Calculated properties

Task: estimate the HSE06 result for the Cu vacancy in Cu₂SiSe₃ [Cc, No. 9] (site 4a at 0 0.09 0).
Answer: trap level E_t − E_v (0/−1) 0.05 eV and trap depth E_c − E_t (0/−1) 1.35 eV

Q: What does HSE06 give for Ga replacing Si adjacent to Be replacing Si in 4H-SiC [P6₃mc, No. 186] (remark: Be_Si–Ga_Si(+1) may not be converged; at or just beyond a band edge in HSE06)?
A: The trap level E_t − E_v (+1/0) is -0.08 eV and the trap depth E_c − E_t (+1/0) is 3.22 eV.

Q: What does r2SCAN with HSE06 band edges give for the N vacancy in Si(CN₂)₂ [Pn-3m, No. 224] (remark: The perfect crystal gains by a distortion that a defect or a carrier set off in another calculation, so it is probably unstable at 0 K, and these numbers are for the undistorted form; From another starting structure this defect rearranged the whole cell, so a lower form exists, its energies are upper limits, and its levels may be wrong)?
A: The trap level E_t − E_v (+1/0) is 2.90 eV, the trap depth E_c − E_t (+1/0) is 2.66 eV, the trap level E_t − E_v (0/−1) is 4.15 eV and the trap depth E_c − E_t (0/−1) is 1.41 eV.

Q: What does HSE06 give for interstitial Cl in Cs₂LiScCl₆ [R-3m, No. 166]?
A: The trap level E_t − E_v (+1/−1) is 2.03 eV and the trap depth E_c − E_t (+1/−1) is 3.38 eV.

Q: What does r2SCAN with HSE06 band edges give for interstitial Sb in Cu₃SbSe₃ [Pnma, No. 62] (remark: further charges may be stable)?
A: The trap level E_t − E_v (+3/+1) is 0.23 eV, the trap depth E_c − E_t (+3/+1) is 1.09 eV, the trap level E_t − E_v (+1/0) is 0.58 eV, the trap depth E_c − E_t (+1/0) is 0.73 eV, the trap level E_t − E_v (0/−1) is 0.68 eV and the trap depth E_c − E_t (0/−1) is 0.64 eV.

Q: What does HSE06 give for N replacing S in Cu₂HgSiS₄ [Pmn2₁, No. 31] (site 2a at 0 0.36 0.09) (remark: further charges may be stable)?
A: The trap level E_t − E_v (0/−1) is 0.55 eV and the trap depth E_c − E_t (0/−1) is 1.09 eV.

Task: estimate the r2SCAN+rVV10 with HSE06 band edges result for a H interstitial in Ba₂YAlSe₅ [P-1, No. 2].
Answer: trap level E_t − E_v (+1/−1) 1.70 eV and trap depth E_c − E_t (+1/−1) 0.83 eV

Task: estimate the r2SCAN with HSE06 band edges result for O replacing N in BaMg₃TiN₄ [Cm, No. 8] (site 2a at 0.25 0 0.85) (remark: further charges may be stable).
Answer: trap level E_t − E_v (+1/0) 3.29 eV and trap depth E_c − E_t (+1/0) 0.04 eV

Q: What does HSE06 give for the O vacancy adjacent to C replacing O in alpha-quartz SiO₂ (remark: C_O–v_O(-1) has rearranged away from the named sites; C_O–v_O(-2) has rearranged away from the named sites)?
A: The trap level E_t − E_v (−1/−2) is 6.26 eV and the trap depth E_c − E_t (−1/−2) is 1.53 eV.

Task: estimate the HSE06 result for interstitial F in CdPdF₆ [R-3, No. 148].
Answer: trap level E_t − E_v (0/−1) 2.43 eV and trap depth E_c − E_t (0/−1) 1.65 eV

Task: estimate the PBE0 result for Ti replacing Hf adjacent to Sr replacing Hf in ferroelectric orthorhombic HfO₂ (remark: the host may rearrange around Sr_Hf–Ti_Hf(+1); the host may rearrange around Sr_Hf–Ti_Hf(0)).
Answer: trap level E_t − E_v (+1/0) 1.03 eV

Q: What does HSE06 give for the Ca vacancy in CaIn₂S₄ [Cccm, No. 66]?
A: The trap level E_t − E_v (+4/+2) is 0.56 eV, the trap depth E_c − E_t (+4/+2) is 2.55 eV, the trap level E_t − E_v (+2/0) is 0.58 eV, the trap depth E_c − E_t (+2/0) is 2.53 eV, the trap level E_t − E_v (0/−2) is 1.14 eV and the trap depth E_c − E_t (0/−2) is 1.97 eV.